DFT results

| Crystal | Space group | Method | Result |
|---|---|---|---|
| K3Er2BiTe6 | C2/m | r2SCAN+rVV10 | volume of the unit cell 840.2 Å³; number of atoms in the cell 24 |
| MgZn5Se4Te2 | P31m | PBEsol | unit cell volume (12 atoms) 298.2 Å³ |
| Ag3P (silver phosphide) | Pm-3m | revTPSS | conventional cell volume (Z = 1) 107.1 Å³ |
| LiTl2MnBr6 | P21/c | r2SCAN+U+rVV10 | cell volume 560.4 Å³; number of formula units Z 2; volume per atom 28.02 Å³ |